YNi4In in F-43m, #216 (species: O2) was studied in r²SCAN, where its energy released on O2 uptake equals 10.70 eV per molecule and its gravimetric O2 uptake in the first step equals 2.2 %.
NdP5 in P21/m was studied in r²SCAN, where its energy released on O2 uptake equals 7.82 eV per molecule and its gravimetric O2 uptake in the first step equals 21.4 %.
Within r²SCAN, Ho2NiPt7 in P4/mmm (remark: the crystal is unstable) is found to have an energy released on O2 uptake of 8.60 eV per molecule.
Within r2SCAN+rVV10, IrSbTe in P2_13, #198 is found to have an energy released on O2 uptake of 3.77 eV per molecule and a gravimetric O2 uptake in the first step of 7.2 %.
beta-AuSe in C2/m was studied in r2SCAN+rVV10 (remark: the crystal is unstable), where its energy released on O2 uptake equals 2.14 eV per molecule.
Cu5Al in P-62m, #189 (species: O2) was studied in r²SCAN, where its energy released on O2 uptake equals 9.94 eV per molecule and its gravimetric O2 uptake in the first step equals 7.0 %.
Within r²SCAN, Tl3PS4 in P-1, #2 (remark: the crystal is unstable) is found to have an energy released on O2 uptake of 4.84 eV per molecule.
Within r2SCAN+rVV10, Cs2AgVS4 in Fddd, #70 is found to have an energy released on O2 uptake of 4.60 eV per molecule and a gravimetric O2 uptake in the first step of 16.6 %.
HgSe3S3 in P-1, #2 was studied in r2SCAN+rVV10 (remark: the crystal is unstable), where its energy released on O2 uptake equals 3.69 eV per molecule.
Within r²SCAN, ZnCo2S4 in C2/m, #12 (remark: the crystal is unstable) is found to have an energy released on O2 uptake of 4.25 eV per molecule.